DFT results

Crystal & Symmetry & Method & Result \\
\hline
trigonal CaZn2As2(0001)/tetragonal ZrO2(101) stack & - & r2SCAN+rVV10 & ideal work of separation 0.745 J/m2; minimum interfacial distance 2.01 Å; interface dipole (ID) 0.396 eV \\
YCu5S4 & No. 33 & r2SCAN+rVV10 & E_form -0.75 eV/atom \\
BaAg2RuF8 & No. 10 & r²SCAN & mean-field transition temperature TMF 4.7 K; TCW -0.44 K; spin-wave bandwidth 1.8 meV; maximum magnon velocity 0.89 km/s \\
Zr3CoNiRhAl3 & No. 174 & r²SCAN & unsigned quadrupole coupling constant (QCC) of Co 97.8 MHz; highest-frequency Co NQR line 21.0 MHz; electric field gradient Vzz at Ni 3.02 ×10²¹ V/m²; nickel electric field gradient (EFG) asymmetry parameter 0.00; unsigned quadrupole coupling constant (QCC) of Ni 11.8 MHz; highest-frequency Ni NQR line 5.91 MHz \\